DFT results

- CuSeO4 (Pnma): harmonic phonons (r2SCAN, with PBEsol+U's Born charges) zero-point energy (ZPE) calculated with r2SCAN 71.9 meV atom⁻¹, max. phonon freq. (r2SCAN) 951 1/cm, lowest cell-doubling phonon frequency (r2SCAN, negative if imaginary) 45 1/cm, upper edge divided by lower edge of the lowest-frequency gap in the r2SCAN phonon spectrum (set to 1 without a gap) 1.26, volumetric lattice heat capacity CV/V at 298 K from r2SCAN harmonic phonons 2.458 MJ/(m³·K)